compound	symmetry	case	method	volume [Å3/atom]
beryllium magnesium selenide BeMgSe$_2$	C2, #5	-	TM	21
potassium sodium beryllium fluoride KNaBeF$_4$	P2$_1$/m, #11	-	r²SCAN	13
lead cadmium tin sulfide Pb$_2$CdSnS$_4$	Pmm2, #25	-	SCAN	24
molybdenum selenide MoSe$_3$	P2$_1$/c, #14	-	PBEsol	22
Mn$_2$Fe$_3$Cr(PO$_4$)$_6$	P1, #1	-	r2SCAN+U	12
In$_5$Al$_3$P$_4$Sb$_4$	R3m, #160	(0001) in-plane biaxial strain of +0.8%	HSE06	28
WTa$_2$S$_5$Te	P3m1, #156	-	rVV10	21
Ga$_4$S$_4$TeSe	Imm2, #44	-	PBEsol	25